Q: What does LDA give for the (110) surface of Sc4AgZn (P4/mmm) (6.9 Å film) (remark: doubtful: it includes the strain energy of another functional's geometry)?
A: The E_surf is 1.24 J/m2.

Task: estimate the r²SCAN+rVV10 result for the (100) surface of InGaAs2 (Pmn21).
Answer: E_surf 0.63 J/m2

Task: estimate the r2SCAN result for monoclinic SiO2(1 0 0) (C2/c, #15) (terminated by SiO over O).
Answer: E_surf 1.68 J/m2
Measurements on SiO2 (phase not stated) find a mean surface energy of 0.287 J/m².

Task: estimate the r2SCAN result for monoclinic lithium europium iridium oxide LiEu2IrO6(0 0 1) (P2_1/c, #14) (terminated by half a plane of Eu2O2 over 2 O, LiIr, 2 O, Eu2O2 and 2 O).
Answer: E_surf 1.48 J/m2

Task: estimate the r2SCAN result for the (100) surface of MnFe3N4 (P-4m2).
Answer: E_surf 1.60 J/m2

Task: estimate the SevenNet-0 (machine-learned potential) result for orthorhombic lead oxide PbO2(0 0 1) (Pnma, #62) (d_slab = 8.5 Å) (remark: doubtful: the cells may differ in a second way, such as a distortion that only some of them made, so their differences needn't come from the stated change).
Answer: E_surf 0.69 J/m2

Q: What does vdW-DF3-opt2 give for orthorhombic rubidium barium bromide RbBaBr3(1 0 0) (Pmmn, #59) (d_slab = 4.9 Å) (remark: doubtful: it includes the strain energy of another functional's geometry)?
A: The E_surf is 0.27 J/m2.

Q: What does r2SCAN give for rhombohedral gallium ruthenium fluoride GaRuF6(01-12) (R-3, #148) (terminated by F over 2 F)?
A: The E_surf is 0.69 J/m2.

Task: estimate the r²SCAN+rVV10 result for the (021) surface of NaOH·H2O (C2/m).
Answer: E_surf 0.16 J/m2

Q: What does r2SCAN give for hexagonal intermetallic Zr5Sn3(10-12) (P6_3/mcm, #193)?
A: The E_surf is 1.56 J/m2.

Q: What does r2SCAN give for tetragonal intermetallic MgGaAl2(1 1 1) (P4/mmm, #123)?
A: The E_surf is 0.72 J/m2.

Task: estimate the r2SCAN result for the (103) surface of PrNi2Sb2 (P4/nmm) (no spin).
Answer: E_surf 0.92 J/m2

Task: estimate the r2SCAN result for the (103) surface of tetragonal WSi2 (I4/mmm).
Answer: E_surf 2.57 J/m2

Task: estimate the r²SCAN+rVV10 result for hexagonal Ba3ZnTe2S3(0001) (P6_3/m, #176).
Answer: E_surf 0.46 J/m2

Task: estimate the r²SCAN+rVV10 result for triclinic TlCu3In6SiTe13(0 1 1) (P1, #1).
Answer: E_surf 0.46 J/m2

Q: What does r2SCAN give for hexagonal intermetallic AuIn(10-10) (P6_3/mmc, #194) (d_slab = 14.9 Å)?
A: The E_surf is 0.65 J/m2.

Task: estimate the r2SCAN result for the (110) surface of In2AsSb (Pmc21) (11.6 Å film).
Answer: E_surf 0.44 J/m2

Q: What does r2SCAN give for monoclinic Ti6C3O2(1 0 -1) (C2/m, #12)?
A: The E_surf is 1.80 J/m2.

Q: What does r2SCAN give for cubic scandium zinc nitride Sc3Zn3N(1 0 0) (Fd-3m, #227)?
A: The E_surf is 1.80 J/m2.

Task: estimate the r2SCAN result for orthorhombic platinum iridium oxide PtIrO4(1 1 0) (Cmmm, #65).
Answer: E_surf 1.64 J/m2

Q: What does r2SCAN give for cubic lanthanum bismuth oxide La3Bi3O11(1 0 0) (Pn-3, #201) (remark: perhaps lowered by a distortion)?
A: The E_surf is 0.48 J/m2.

Q: What does r2SCAN give for orthorhombic AgHg2BS4(1 1 0) (Pmn2_1, #31) (terminated by BS over S)?
A: The E_surf is 0.19 J/m2.

Task: estimate the r2SCAN result for monoclinic strontium platinum germanide SrPt2Ge2(0 1 0) (P2_1/c, #14) (remark: perhaps lowered by a distortion).
Answer: E_surf 0.94 J/m2

Task: estimate the r2SCAN result for the (211) surface of DyNiB4 (Pbam) (no spin).
Answer: E_surf 1.94 J/m2

Task: estimate the r2SCAN result for tetragonal calcium bismuth tantalum oxide CaBi2Ta2O9(1 0 5) (I4/mmm, #139) (remark: perhaps lowered by a distortion).
Answer: E_surf 1.10 J/m2

Q: What does r2SCAN give for orthorhombic strontium copper silicide Sr2CuSi3(1 1 1) (Fmmm, #69)?
A: The E_surf is 0.91 J/m2.

Q: What does r2SCAN give for the (100) surface of Mg3Nb4O12F2 (C2/c)?
A: The E_surf is 1.00 J/m2.

Q: What does PBEsol give for the (110) surface of MnFeS3 (P21/m) (11.2 Å film) (remark: doubtful)?
A: The E_surf is 1.37 J/m2.

Q: What does r2SCAN give for tetragonal silver copper niobium selenide AgCu2NbSe4(1 0 0) (P-42m, #111)?
A: The E_surf is 0.43 J/m2.

Task: estimate the r2SCAN result for the (40-41) surface of Au6SnGe3Si6P12 (R3m) (remark: may be polar).
Answer: E_surf 0.92 J/m2

Task: estimate the r2SCAN result for the (010) surface of Zr2Au3Al4 (Cmce).
Answer: E_surf 1.66 J/m2

Q: What does r2SCAN give for hexagonal gallium titanium nitride GaTi3N2(10-12) (P6_3/mmc, #194)?
A: The E_surf is 1.97 J/m2.